Q: What does PBEsol+DMFT give for the (110) surface of orthorhombic MnFe3Co intermetallic (#44) (film thickness 6.0 Å)?
A: The electronic heat capacity coefficient γ is 59.10 mJ/(mol K²).

Task: estimate the r²SCAN result for orthorhombic TiPd6Al5 intermetallic (#71).
Answer: energy above hull 44 meV/atom, cohesive energy 4.77 eV/atom, states at Fermi level 0.46 per eV per atom, unenhanced Sommerfeld coefficient 12.8 mJ/(mol K²) and density 7.85 g/cm³